Bi2 O11 Sr6 (P1); HSE; electronic permittivity 3.63; refractive index 1.90; birefringence 0.033; reflectance below the gap 0.097; electronic polarisability 34.5 Å³ per formula unit
Ag2 Al1 Ga1 O4 (I-4); HSE; electronic permittivity 3.75; refractive index 1.94; birefringence 0.030; reflectance below the gap 0.102; electronic polarisability 11.9 Å³ per formula unit